First-principles data

formula, symmetry, method, result
inverse perovskite Ba₃GeO, #62, r2SCAN meta-GGA, unit-cell volume (Z = 4) 621.0 Å³
MgHg3Se4, R3m, r2SCAN meta-GGA, unit cell volume (hexagonal axes) 690.9 Å³; number of formula units Z 3